Compound; Symmetry; Case; Theory; Remark; Result
clinobarylite (BaBe₂Si₂O₇); -; P replacing Si; HSE06; -; "(+/-) level relative to the valence band maximum 5.90 eV; (+/-) level's depth below the conduction band minimum 1.73 eV"
Bi4In2S9; P-3c1; Sn on Bi's site, site 4d at 1/3 2/3 0.02; DD-RSH-CAM; further charges may be stable; "(+/-) level relative to the valence band maximum 0.72 eV; (+/-) level's depth below the conduction band minimum 0.52 eV"
SrZr(PO₄)₂; P1̄, triclinic; Zr antisite on the Sr site; r2SCAN with HSE06 band edges; further charges may be stable; "(2+/+) level relative to the valence band maximum 4.19 eV; (2+/+) level's depth below the conduction band minimum 1.91 eV; (+/0) level relative to the valence band maximum 5.36 eV"
barium metatitanate; Amm2, orthorhombic; N replacing O, 4e Wyckoff site, (x, y, z) = (0.5, 0.24, 0.27); r2SCAN with HSE06 band edges; By its imaginary polar vibration the perfect crystal would distort at 0 K, and these numbers are for the undistorted form; "(3+/2+) level relative to the valence band maximum 1.38 eV; (3+/2+) level's depth below the conduction band minimum 2.36 eV"
stannic sulfide; R3̄m, rhombohedral; Sb replacing Sn, site 3a: 0 0 0; HSE06; -; "(+/0) level relative to the valence band maximum 1.43 eV; (+/0) level's depth below the conduction band minimum 0.84 eV; (0/-) level relative to the valence band maximum 1.93 eV; (0/-) level's depth below the conduction band minimum 0.34 eV"
thortveitite-type zinc pyrovanadate; -; O vacancy, 2c site (0, 0, 0.5); DD-RSH-CAM; "further charges may be stable; The perfect crystal gains by a distortion that a defect or a carrier set off in another calculation, so it is probably unstable at 0 K, and these numbers are for the undistorted form"; "(2+/+) level relative to the valence band maximum 3.58 eV; (2+/+) level's depth below the conduction band minimum 1.33 eV"
monoclinic zirconium(IV) oxide; P2₁/c, monoclinic; Ge–Sr complex (Ge(Zr)–Sr(Zr)); HSE06; -; "(2-/4-) level relative to the valence band maximum 4.23 eV; (2-/4-) level's depth below the conduction band minimum 0.97 eV"
HfZrO4; Pc; F on O's site next to a vacancy of Hf, an ordered alloy; PBE0; "the host may rearrange around F_O–v_Hf(0); F_O–v_Hf can rearrange into a lower defect"; (0/3-) level relative to the valence band maximum 2.09 eV